Simulation summary

We ran DFT (PBEsol) on B5N4As in I-4 and found that its heat capacity C_p at room temperature is 112.5 J/(mol K), its entropy S at T = 298.15 K is 60.56 J/(mol K), its directionally averaged long-wavelength refractive index is 2.470 and its Δn (n_e − n_o) is -0.023.
When AuIrS2 in R-3m is calculated with DFT (PBEsol), the heat capacity C_p at room temperature is 86.84 J/(mol K), the entropy S at T = 298.15 K is 119.76 J/(mol K) and the directionally averaged long-wavelength refractive index is 3.537.